Calculated properties

We ran r2SCAN0 on tetragonal spinel lithium zinc niobate (space group P4_322) and found that its cell volume is 304.1 Å³ and its number of formula units Z is 4.
When BiTi (space group P4/nmm) is calculated with PBE, the cell volume is 102.0 Å³, the number of atoms in the cell is 4 and the volume per atom is 25.50 Å³.
We ran r2SCAN on Br3Cl9Cs4Sn2 (space group Amm2) and found that its cell volume is 1198 Å³ and its number of formula units Z is 2.
When GeO8TiZr2 (space group Cm) is calculated with rigid-ion Morse (force field), the cell volume is 321.4 Å³ and the number of atoms in the cell is 24.
When InTi5 (space group P2/m) is calculated with r2SCAN, the cell volume (Z = 1) is 106.9 Å³.
When As2Na5Rb (space group Immm) is calculated with PBEsol, the cell volume is 500.9 Å³ and the number of formula units Z is 2.
When Mo2S8TiW (space group P3m1) is calculated with PBE+D3(BJ), the cell volume (12 atoms) is 210.2 Å³.
When lanthanum yttrium oxide (space group R-3) is calculated with HSE06, the cell volume (hexagonal axes) is 478.2 Å³ and the number of formula units Z is 6.